At the r2SCAN + spin-orbit coupling level, electron carriers in Ga2S3SeZn (P1, No. 1) shows a Seebeck coefficient at 900 K and a carrier concentration of 1e+18 cm⁻³ of -462 μV/K, a Seebeck coefficient at 900 K and a carrier concentration of 1e+19 cm⁻³ of -270 μV/K and a Seebeck coefficient at 900 K and a carrier concentration of 1e+20 cm⁻³ of -126 μV/K.

According to HSE06 + spin-orbit coupling, electron carriers in GeIr2Se5 (P2/m, No. 10) has a Seebeck coefficient at 900 K and a carrier concentration of 1e+18 cm⁻³ of -649 μV/K, a Seebeck coefficient at 900 K and a carrier concentration of 1e+19 cm⁻³ of -460 μV/K, a Seebeck coefficient at 900 K and a carrier concentration of 1e+20 cm⁻³ of -265 μV/K and a Seebeck coefficient at 900 K and a carrier concentration of 1e+21 cm⁻³ of -97 μV/K.